At the r2SCAN level, Ga$_{5}$Rh$_{4}$Ru (space group P4/m) shows an energy change ΔE on giving off solid Ga of 1.02 eV/atom.